Calculated properties

luzonite Ga0.75Al0.25As (P-43m), substitutional manganese on the gallium site (Mn_Ga), at the allowed chemical potentials that minimize its formation energy
functional: r²SCAN with HSE06 band edges
defect formation energy of the +2 charge state for E_F at the valence band edge: 1.92 eV
defect formation energy of the -2 charge state for E_F at the valence band edge: 3.82 eV

trigonal KMnIrO6 (P312)
functional: r2SCAN
largest spin magnetic moment in an atom-centered sphere: 2.30 μB

Zr4CN3 (Pm-3m)
functional: r2SCAN
atomic volume: 12 Å³ per atom

CaSnTeO6 (P312)
functional: r2SCAN
electron Fröhlich parameter α_e: 1.84
E_b (electron polaron): 122 meV
polaronic electron mass: 0.61 mₑ
Frohlich coupling strength for holes: 5.69
mean LO phonon frequency ω_LO: 65 meV

Ti3GaH (Pm-3m)
functional: r2SCAN
atomic volume: 13 Å³ per atom

Ba2Ag2Al (C2/c)
functional: r2SCAN
electric field gradient (EFG) V_zz at barium nuclei: 6.09 ×10²¹ V/m²
barium electric field gradient (EFG) asymmetry parameter: 1
Ba quadrupolar coupling magnitude: 34.8 MHz
highest Ba NQR frequency: 20.1 MHz
electric field gradient (EFG) V_zz at silver nuclei: 13.5 ×10²¹ V/m²
silver electric field gradient (EFG) asymmetry parameter: 0.41

hexagonal Sc5Au3 (P63/mcm)
functional: r2SCAN
bandgap calculated with spin–orbit coupling (SOC): 0.00 eV

Cu4Au4In (I4/m)
functional: r2SCAN
C_abs/V of a small sphere in water (400–700 nm): 23 μm²/μm³
C_abs/V of a small sphere in water (700–1350 nm): 1.7 μm²/μm³